Calculated properties

TlGaZrBr6 (P-31c) was studied in r2SCAN+rVV10, where its formation energy relative to the convex hull equals 64 meV atom⁻¹, its energy of cohesion equals 3.45 eV/atom, its ρ_calc equals 4.49 g/cm3 and its energy of formation including the spin-orbit interaction equals -1.175 eV/atom.

brannerite-type V2MnO6 (No. 12) was studied in r2SCAN+U, where its Curie–Weiss temperature equals 67 K.

orthorhombic Al2ZnMgBa (No. 44) was studied in r2SCAN, where its modulus of the magnesium nuclear quadrupole coupling e²Qq/h equals 3.50 MHz, its highest-frequency Mg NQR line equals 0.957 MHz, its electric field gradient Vzz at Zn equals 2.03 ×10²¹ V/m², its η of the EFG at Zn equals 0.29, its modulus of the zinc nuclear quadrupole coupling e²Qq/h equals 5.99 MHz and its highest-frequency Zn NQR line equals 1.77 MHz.

Within r2SCAN, ScTiMo2C3 (Cm) is found to have a modulus of the titanium nuclear quadrupole coupling e²Qq/h of 25.8 MHz and a highest-frequency Ti NQR line of 5.08 MHz.

Within HSE03, orthorhombic Sn2AgTe3 (No. 71) (uniaxial strain ∥ [010]: +3%, transverse dimensions constant) is found to have a density of states within about 0.2 eV of the Fermi energy of 0.380 states/eV per atom, a strain energy per atom of 7.066 meV atom⁻¹ and a uniaxial stress σ (positive in tension) of 2.476 GPa.

monoclinic C13H12O5 (No. 4) was studied in r2SCAN+rVV10, where its 2p-projected electron count per C site in the occupied bands equals 2.7, its occupied C 2p band center relative to the valence band maximum equals -4.55 eV, its 1s-projected electron count per H site in the occupied bands equals 0.7, its occupied H 1s band center relative to the valence band maximum equals -5.35 eV, its 2p-projected electron count per O site in the occupied bands equals 4.5 and its occupied O 2p band center relative to the valence band maximum equals -3.65 eV.

Within r2SCAN+SOC, rhombohedral VO (No. 166) (input structure in space group R-3m) is found to have a density of states within about 0.4 eV of the Fermi energy of 0.642 states/eV per atom.

Within r2SCAN+rVV10, monoclinic MnSbS2Br (No. 12) (T = 300 K) is found to have a lattice thermal conductivity along the a axis within a single 100 nm grain of 0.85 W/m-K, a lattice thermal conductivity along the b axis within a single 100 nm grain of 2.0 W/m-K and a lattice thermal conductivity κL of an individual 100 nm crystallite along the c axis of 0.82 W/m-K.

tetragonal Mn2ZnO4 (No. 88) was studied in r2SCAN + SOC, where its magnetocrystalline anisotropy constant equals -2.51 MJ/m³ and its magnetocrystalline energy equals -0.59 meV per magnetic atom.

Within r2SCAN, monoclinic HgCu2SiSe3S (110) (No. 8) (terminated by half a plane of Hg, with Se beneath, from the bulk band edges) is found to have a surface electron affinity of 4.4 eV.

orthorhombic Sr3SiO (010) (No. 62) (terminated by half a plane of Sr, with O beneath and, on the other side, terminated by half a plane of Sr, with SrSi beneath) was studied in r2SCAN+rVV10, where its mean surface energy γ equals 1.04 J m-2 and its average isotropic surface stress (positive = tensile) equals 0.1 N/m.

cubic Sn2NaK3Se (331) (No. 227) was studied in r2SCAN+rVV10 (remark: perhaps lowered by a distortion), where its surface energy per unit area equals 0.3 J m-2.

monoclinic Cu2Pd8Te (No. 12) was studied in r2SCAN, where its bulk modulus K equals 164 GPa.

γ-Ge3N4 (No. 227) was studied in HSE06, where its lowest zone-centre optic mode frequency (negative when imaginary) equals 157.3 cm-1.

Within HSE06, tetragonal AgYBa2O4 (No. 123) is found to have a theoretical Eg^dir of 3.303 eV.

Within rVV10, monoclinic ordered ZrS1.5Se0.5 (No. 6) is found to have a lowest zone-centre optic mode frequency (negative when imaginary) of 64.03 cm-1.